First-principles data

[r2SCAN+rVV10] SnCuYTe2Se (Cmcm, no. 63): main component Vzz of the EFG tensor at Y = -3.30 ×10²¹ V/m², EFG asymmetry parameter η at the Y site = 0.16, main component Vzz of the EFG tensor at Cu = -0.52 ×10²¹ V/m², EFG asymmetry parameter η at the Cu site = 0.94, abs(CQ) for Cu = 2.79 MHz, highest zero-field quadrupole resonance frequency of the Cu nuclei = 1.59 MHz
[DFT-r2SCAN] PdAsO4·H2O (C2/c, no. 15): main component Vzz of the EFG tensor at H = 2.74 ×10²¹ V/m², EFG asymmetry parameter η at the H site = 0.06, abs(CQ) for H = 0.189 MHz, highest zero-field quadrupole resonance frequency of the H nuclei = 0.145 MHz, main component Vzz of the EFG tensor at As = -3.18 ×10²¹ V/m², EFG asymmetry parameter η at the As site = 0.28
[DFT-r2SCAN] Pt3Pd3Mg2 (Pmmm, no. 47): main component Vzz of the EFG tensor at Mg = -0.25 ×10²¹ V/m², EFG asymmetry parameter η at the Mg site = 0.75, abs(CQ) for Mg = 1.21 MHz, highest zero-field quadrupole resonance frequency of the Mg nuclei = 0.334 MHz
[r2SCAN+rVV10] Ca4LaTe5 (I4/mmm): main component Vzz of the EFG tensor at La = 2.21 ×10²¹ V/m², EFG asymmetry parameter η at the La site = 0.00, abs(CQ) for La = 11.0 MHz, highest zero-field quadrupole resonance frequency of the La nuclei = 2.36 MHz
[DFT-r2SCAN] PdSr4 (Pm-3m, no. 221): main component Vzz of the EFG tensor at Pd = 0.00 ×10²¹ V/m²
[r2SCAN+rVV10] GaSr2SbTe5 (Cmc21, no. 36): main component Vzz of the EFG tensor at Ga = -2.94 ×10²¹ V/m², EFG asymmetry parameter η at the Ga site = 0.60, abs(CQ) for Ga = 12.1 MHz, highest zero-field quadrupole resonance frequency of the Ga nuclei = 6.43 MHz, main component Vzz of the EFG tensor at Sb = -6.40 ×10²¹ V/m², EFG asymmetry parameter η at the Sb site = 0.17
[DFT-r2SCAN] PdCdK2F6 (Fm-3m, no. 225): main component Vzz of the EFG tensor at F = 10.4 ×10²¹ V/m², EFG asymmetry parameter η at the F site = 0.00
[DFT-r2SCAN] Sr3Zn2In9 (Immm): main component Vzz of the EFG tensor at Zn = 1.77 ×10²¹ V/m², EFG asymmetry parameter η at the Zn site = 0.03, abs(CQ) for Zn = 5.22 MHz, highest zero-field quadrupole resonance frequency of the Zn nuclei = 1.57 MHz
[DFT-r2SCAN] BaCaCu2Zn2 (P-3m1): main component Vzz of the EFG tensor at Zn = 5.37 ×10²¹ V/m², EFG asymmetry parameter η at the Zn site = 0.00, abs(CQ) for Zn = 15.8 MHz, highest zero-field quadrupole resonance frequency of the Zn nuclei = 4.75 MHz
[DFT-r2SCAN] ordered Hf0.5Ti0.5Cu2Al (P4/mmm, no. 123): main component Vzz of the EFG tensor at Hf = -3.13 ×10²¹ V/m², EFG asymmetry parameter η at the Hf site = 0.00, abs(CQ) for Hf = 255 MHz, highest zero-field quadrupole resonance frequency of the Hf nuclei = 54.7 MHz, main component Vzz of the EFG tensor at Ti = 0.69 ×10²¹ V/m², EFG asymmetry parameter η at the Ti site = 0.00
[r2SCAN+rVV10] CsPaAt6 (R-3m): main component Vzz of the EFG tensor at At = 30.3 ×10²¹ V/m², EFG asymmetry parameter η at the At site = 0.44
[DFT-r2SCAN] Ca2In3Ga (P3m1): main component Vzz of the EFG tensor at Ga = 1.92 ×10²¹ V/m², EFG asymmetry parameter η at the Ga site = 0.00, abs(CQ) for Ga = 7.96 MHz, highest zero-field quadrupole resonance frequency of the Ga nuclei = 3.98 MHz